Simulation summary

Within LDA, YCu3P [I4mm] is found to have a cell volume V of 144.4 Å³ and a number of atoms in the cell of 10.
Within r²SCAN, Ba2Cr3CoAs4 [C2/m] is found to have a unit cell volume (Z = 4) of 902.4 Å³.